DFT results

When intermetallic Rh$_{3}$Pt$_{7}$ in C2/m, #12 is calculated with DFT (r2SCAN), the C$_{11}$ is 371 GPa, the C$_{12}$ is 201 GPa, the C$_{13}$ is 148 GPa, the C$_{22}$ is 338 GPa, the C$_{23}$ is 202 GPa and the C$_{33}$ is 376 GPa.
We ran DFT (r2SCAN) on intermetallic HfCuAuAl in F$\bar{4}$3m, #216 and found that its calculated band gap with SOC is 0.00 eV.